1. Be2MgS3 in Cc, No. 9, S-site Te: r2SCAN, against HSE06's band edges defect's donor level, below the conduction-band bottom 3.38 eV, defect's deepest level, from the nearer band edge 0.73 eV
2. SnGa4Sb2Te in I-42m, No. 121, Cl interstitial: r2SCAN+rVV10, against HSE06's band edges defect's donor level, below the conduction-band bottom 0.15 eV, defect's acceptor level, above the valence-band top 0.64 eV, defect's deepest level, from the nearer band edge 0.15 eV